{"formula": "C₈H₂₂I₆N₂", "sg": "P1̄", "xc": "r2SCAN+rVV10", "elastic stiffness C24 [GPa]": 1.3, "elastic stiffness C25 [GPa]": -0.2, "elastic stiffness C26 [GPa]": 0.0, "elastic stiffness C34 [GPa]": -1.9, "elastic stiffness C35 [GPa]": 13.0, "elastic stiffness C36 [GPa]": -0.9}
{"formula": "PdGeS", "sg": "Pca2₁", "xc": "r²SCAN", "elastic stiffness C44 [GPa]": 48.8, "elastic stiffness C55 [GPa]": 52.8, "elastic stiffness C66 [GPa]": 50.5}
{"formula": "Cr₄Ga", "sg": "I4/m", "xc": "r²SCAN", "elastic stiffness C11 [GPa]": 249, "elastic stiffness C12 [GPa]": 11.4, "elastic stiffness C13 [GPa]": 45.8, "elastic stiffness C33 [GPa]": 259, "elastic stiffness C44 [GPa]": 133, "elastic stiffness C66 [GPa]": 97.6}
{"formula": "huangite CaAl₆(SO₄)₄(OH)₁₂", "xc": "r2SCAN+rVV10", "elastic stiffness C11 [GPa]": 199, "elastic stiffness C12 [GPa]": 51.7, "elastic stiffness C13 [GPa]": 35.3, "elastic stiffness C33 [GPa]": 78.0, "elastic stiffness C44 [GPa]": 47.3, "elastic stiffness C14 [GPa]": -0.4}
{"formula": "La₅Pd₂O₁₂", "sg": "C2/m", "xc": "r²SCAN", "elastic stiffness C44 [GPa]": 43.3, "elastic stiffness C55 [GPa]": 50.9, "elastic stiffness C66 [GPa]": 50.9, "elastic stiffness C15 [GPa]": 16.2, "elastic stiffness C25 [GPa]": 0.7, "elastic stiffness C35 [GPa]": 2.3}
{"formula": "KLaFe(CN)6", "sg": "P-31c", "xc": "r²SCAN", "elastic stiffness C11 [GPa]": 43.9, "elastic stiffness C12 [GPa]": 26.6, "elastic stiffness C13 [GPa]": 25.3, "elastic stiffness C33 [GPa]": 35.4, "elastic stiffness C44 [GPa]": 21.0, "elastic stiffness C15 [GPa]": 1.6}
{"formula": "La3In4Ga2", "sg": "C2/m", "xc": "r²SCAN", "elastic stiffness C44 [GPa]": 36.6, "elastic stiffness C55 [GPa]": 32.2, "elastic stiffness C66 [GPa]": 55.2, "elastic stiffness C15 [GPa]": -10.9, "elastic stiffness C25 [GPa]": -3.3, "elastic stiffness C35 [GPa]": -16.2}
{"formula": "X1-Gd₂SiO₅", "xc": "r²SCAN", "elastic stiffness C44 [GPa]": 81.4, "elastic stiffness C55 [GPa]": 70.4, "elastic stiffness C66 [GPa]": 78.8, "elastic stiffness C15 [GPa]": -1.1, "elastic stiffness C25 [GPa]": 13.9, "elastic stiffness C35 [GPa]": -10.3}
{"formula": "TiTa2Ir", "sg": "Ama2", "xc": "r²SCAN", "elastic stiffness C11 [GPa]": 457, "elastic stiffness C12 [GPa]": 131, "elastic stiffness C13 [GPa]": 130, "elastic stiffness C22 [GPa]": 371, "elastic stiffness C23 [GPa]": 195, "elastic stiffness C33 [GPa]": 367}
{"formula": "La₃Mg₇Rh₄", "sg": "C2/m", "xc": "r²SCAN", "elastic stiffness C46 [GPa]": 10.2}
{"formula": "Sr4SnSe5", "sg": "I4", "xc": "r2SCAN+rVV10", "elastic stiffness C16 [GPa]": -14.1}
{"formula": "C₄H₅LiO₆", "sg": "P2₁", "xc": "r2SCAN+rVV10 and r2SCAN", "elastic stiffness C11 [GPa]": 38.7, "elastic stiffness C12 [GPa]": 19.6, "elastic stiffness C13 [GPa]": 23.4, "elastic stiffness C22 [GPa]": 33.5, "elastic stiffness C23 [GPa]": 14.7, "elastic stiffness C33 [GPa]": 76.7}
{"formula": "NaEr(PO₄)F", "sg": "C2/m", "xc": "r²SCAN", "elastic stiffness C46 [GPa]": -17.0}
{"formula": "SrAl₂SiS₆", "sg": "C2/c", "xc": "r2SCAN+rVV10", "elastic stiffness C11 [GPa]": 43.3, "elastic stiffness C12 [GPa]": 28.0, "elastic stiffness C13 [GPa]": 28.8, "elastic stiffness C22 [GPa]": 38.4, "elastic stiffness C23 [GPa]": 18.0, "elastic stiffness C33 [GPa]": 67.0}
{"formula": "VPtSi", "sg": "Pnma", "xc": "r²SCAN", "elastic stiffness C11 [GPa]": 257, "elastic stiffness C12 [GPa]": 126, "elastic stiffness C13 [GPa]": 119, "elastic stiffness C22 [GPa]": 299, "elastic stiffness C23 [GPa]": 123, "elastic stiffness C33 [GPa]": 373}
{"formula": "YMn₂B₂", "sg": "I4/mmm", "xc": "r²SCAN", "elastic stiffness C11 [GPa]": 203, "elastic stiffness C12 [GPa]": 93.6, "elastic stiffness C13 [GPa]": 52.1, "elastic stiffness C33 [GPa]": 308, "elastic stiffness C44 [GPa]": 134, "elastic stiffness C66 [GPa]": 124}
{"formula": "Cu4Au3Ge", "sg": "P4/mmm", "xc": "r²SCAN", "remark": "elastically unstable", "elastic stiffness C11 [GPa]": 139, "elastic stiffness C12 [GPa]": 146, "elastic stiffness C13 [GPa]": 138, "elastic stiffness C33 [GPa]": 188, "elastic stiffness C44 [GPa]": 53.3, "elastic stiffness C66 [GPa]": 61.7}
{"formula": "alpha-KMo₂O₂(PO₄)(P₂O₇)", "xc": "r2SCAN+U", "elastic stiffness C44 [GPa]": 23.1, "elastic stiffness C55 [GPa]": 37.7, "elastic stiffness C66 [GPa]": 31.6, "elastic stiffness C15 [GPa]": -0.7, "elastic stiffness C25 [GPa]": -3.3, "elastic stiffness C35 [GPa]": 9.6}
{"formula": "Mg₂ZnGa₅", "sg": "Pbam", "xc": "r²SCAN", "elastic stiffness C44 [GPa]": 15.2, "elastic stiffness C55 [GPa]": 15.2, "elastic stiffness C66 [GPa]": 26.4}
{"formula": "PtAu₄Zn₅", "sg": "P4/mmm", "xc": "r²SCAN", "remark": "elastically unstable", "elastic stiffness C11 [GPa]": 143, "elastic stiffness C12 [GPa]": 148, "elastic stiffness C13 [GPa]": 143, "elastic stiffness C33 [GPa]": 144, "elastic stiffness C44 [GPa]": 55.5, "elastic stiffness C66 [GPa]": 53.2}
{"formula": "Sr₄Sn₄O₁₁", "sg": "Pm", "xc": "r²SCAN", "elastic stiffness C44 [GPa]": 78.2, "elastic stiffness C55 [GPa]": 65.2, "elastic stiffness C66 [GPa]": 68.4, "elastic stiffness C15 [GPa]": 0.0, "elastic stiffness C25 [GPa]": -8.2, "elastic stiffness C35 [GPa]": -1.3}
{"formula": "Sr₅NbN₅", "sg": "Pbcm", "xc": "r²SCAN", "elastic stiffness C44 [GPa]": 40.5, "elastic stiffness C55 [GPa]": 40.0, "elastic stiffness C66 [GPa]": 22.3}
{"formula": "MgNi₄O₈", "sg": "R3̄m", "xc": "r2SCAN+U", "elastic stiffness C11 [GPa]": 323, "elastic stiffness C12 [GPa]": 93.5, "elastic stiffness C13 [GPa]": 50.8, "elastic stiffness C33 [GPa]": 136, "elastic stiffness C44 [GPa]": 46.8, "elastic stiffness C14 [GPa]": -4.4}
{"formula": "Ca₃AgAu₆Ge₄", "sg": "Imm2", "xc": "r²SCAN", "elastic stiffness C11 [GPa]": 140, "elastic stiffness C12 [GPa]": 57.8, "elastic stiffness C13 [GPa]": 79.5, "elastic stiffness C22 [GPa]": 115, "elastic stiffness C23 [GPa]": 75.9, "elastic stiffness C33 [GPa]": 115}